First-principles data

Q: What does DFT (r2SCAN) give for monoclinic Na4ScNp3N8 (C2/m, #12)?
A: The atomization energy per atom is 4.88 eV per atom, the total density of states (TDOS) at E_F is 0.04 per eV per atom, the bare Sommerfeld coefficient is 1.4 mJ/(mol K²), the density is 7.10 g/cc and the formation energy per atom including spin-orbit coupling is -1.187 eV per atom.

Task: estimate the DFT (r2SCAN) result for Mn3GeC (Pm-3m).
Answer: atomization energy per atom 4.33 eV per atom, total density of states (TDOS) at E_F 0.67 per eV per atom, bare Sommerfeld coefficient 7.85 mJ/(mol K²) and density 6.48 g/cc

Q: What does DFT (r2SCAN) give for monoclinic In7Ga3Sn2 (P2/m, #10)?
A: The atomization energy per atom is 2.57 eV per atom, the total density of states (TDOS) at E_F is 0.42 per eV per atom, the bare Sommerfeld coefficient is 12.0 mJ/(mol K²), the density is 6.47 g/cc and the formation energy per atom including spin-orbit coupling is 0.080 eV per atom.

Task: estimate the DFT (r2SCAN) result for tetragonal LaCoNiAs2 (I-4m2, #119).
Answer: atomization energy per atom 4.64 eV per atom, total density of states (TDOS) at E_F 0.50 per eV per atom, bare Sommerfeld coefficient 5.90 mJ/(mol K²) and density 7.65 g/cc

Q: What does DFT (r2SCAN) give for monoclinic In5Te (Cm, #8)?
A: The atomization energy per atom is 2.47 eV per atom, the total density of states (TDOS) at E_F is 0.41 per eV per atom, the bare Sommerfeld coefficient is 5.88 mJ/(mol K²), the density is 6.65 g/cc and the formation energy per atom including spin-orbit coupling is -0.088 eV per atom.

Q: What does r2SCAN+rVV10 give for monoclinic Cs3PaNp2Te6 (C2/m, #12)?
A: The atomization energy per atom is 4.18 eV per atom, the total density of states (TDOS) at E_F is 0.50 per eV per atom, the bare Sommerfeld coefficient is 14.0 mJ/(mol K²), the density is 6.38 g/cc and the formation energy per atom including spin-orbit coupling is -1.302 eV per atom.

Q: What does DFT (r2SCAN) give for tetragonal V4Al3 (I4/mmm, #139)?
A: The atomization energy per atom is 4.45 eV per atom, the total density of states (TDOS) at E_F is 0.50 per eV per atom, the bare Sommerfeld coefficient is 8.26 mJ/(mol K²) and the density is 4.76 g/cc.

Q: What does DFT (r2SCAN) give for orthorhombic ZrNb2C2 (Immm, #71)?
A: The atomization energy per atom is 7.50 eV per atom, the total density of states (TDOS) at E_F is 0.29 per eV per atom, the bare Sommerfeld coefficient is 3.40 mJ/(mol K²) and the density is 7.06 g/cc.